First-principles data

According to rev-vdW-DF2, Ta2Te3 (C2/m) has a density of 9.43 g/cm³, an energy above competing phases of -12 meV/atom and a states at Fermi level of 0.46 per eV per atom.